Simulation summary

r²SCAN+rVV10 gives half-Heusler HfIrBi (space group F-43m) a conventional cell volume of 261.5 Å³, a number of atoms in the cell of 12 and a volume per atom of 21.79 Å³. DFT (r2SCAN) predicts that triclinic strontium lanthanum tantalum oxide (Sr₂LaTaO₆) (space group P1̄, triclinic) has a unit cell volume of 299.2 Å³, a number of formula units Z of 2 and a volume per atom of 14.96 Å³.